Computed values

BaIn4 in C2/m; DFT-r2SCAN; unit cell volume 597.0 Å³; number of atoms in the cell 20
Mn3CuAu2Sn2 in Amm2; DFT-PBE; unit cell volume 270.8 Å³; number of formula units Z 2; volume per atom 16.92 Å³
TaTi3C2Al2 in Pmm2; DFT-r2SCAN; unit cell volume 118.5 Å³; number of atoms in the cell 8
Co3Pd2Ni2 in R3m; EAM (force field); cell volume (hexagonal axes) 259.8 Å³; number of atoms in the cell 21
ordered Mg0.25Zn0.75O in Pm-3m; DFT (LDA); volume of the conventional unit cell 74.30 Å³; number of atoms in the cell 8
SrMgCu4Sn2 in R-3m; SevenNet-l3i5 (machine-learned potential); volume of the conventional unit cell (hexagonal axes) 458.9 Å³; number of atoms in the cell 24
sodium oxide in P42/mnm; DFT (LDA); conventional cell volume (Z = 2) 93.74 Å³; volume per atom 15.62 Å³
trigonal tellurium in P3121; PBEsol+D3; volume of the conventional unit cell 95.90 Å³; number of atoms in the cell 3; volume per atom 31.97 Å³